Calculated properties

YAu3Si2 (P6/mmm)
functional: DFT-LDA
unit cell volume (Z = 1): 108.6 Å³

Al1 Sc1 Se3 (#62)
functional: r²SCAN+rVV10
unit-cell volume (20 atoms): 514.6 Å³

In1 Ti2 Zn1 (#123)
functional: r2SCAN meta-GGA
conventional cell volume (4 atoms): 69.40 Å³

Pb2Zn2STe2Se (Pm)
functional: DFT (PBEsol)
unit cell volume: 223.3 Å³
number of atoms in the cell: 8

CaF2-type nickel disilicide
functional: PET-MAD-S 1.6 (machine-learned potential)
unit cell volume: 154.8 Å³
number of atoms in the cell: 12
volume per atom: 12.90 Å³

TaNbRu6 (P4/mmm)
functional: r2SCAN meta-GGA
cell volume V (8 atoms): 116.5 Å³

Ir3 Ni1 U2 (#194)
functional: r2SCAN meta-GGA
unit-cell volume: 203.6 Å³
number of atoms in the cell: 12
volume per atom: 16.97 Å³

Ba1 Nb2 O6 Sr1 (#225)
functional: SevenNet-0 (machine-learned potential)
cell volume V: 560.5 Å³
number of formula units Z: 4

K3 O9 Ta1 V2 (#123)
functional: PET-OMat-S (machine-learned potential)
conventional cell volume: 180.8 Å³
number of atoms in the cell: 15
volume per atom: 12.06 Å³

Al1 Ga2 In1 O6 (#146)
functional: SevenNet-l3i5 (machine-learned potential)
volume of the conventional unit cell (hexagonal axes): 312.1 Å³
number of atoms in the cell: 30

Ag2 Be1 Si1 Te4 (#82)
functional: r²SCAN+rVV10
volume of the unit cell: 441.8 Å³
number of formula units Z: 2

Au1 Nb2 (#129)
functional: rev-vdW-DF2
unit cell volume: 106.3 Å³
number of formula units Z: 2
volume per atom: 17.72 Å³

Rh2 Sb1 Te6 (#162)
functional: r²SCAN+rVV10
cell volume V: 236.3 Å³
number of atoms in the cell: 9

Co2 Mn4 Pt3 (#12)
functional: DFT (PBEsol)
volume of the conventional unit cell (18 atoms): 233.4 Å³

lithium tetraborate (#110)
functional: r²SCAN+rVV10
conventional cell volume: 905.8 Å³
number of formula units Z: 8
volume per atom: 8.710 Å³

Al3 C5 Hf3 (#194)
functional: DFT (PBEsol)
volume of the unit cell (Z = 2): 258.3 Å³